Computed values

Compound & Symmetry & Functional & Density of states within about 0.2 eV of the Fermi level [states/eV per atom] & Mean Fermi velocity [10⁵ m/s] \\
\hline
WTa₂ & I4/mmm & GGA-PBEsol & 0.921 & 5.428 \\
Ga₂TeSe & P4mm & WC & 0.396 & 8.718 \\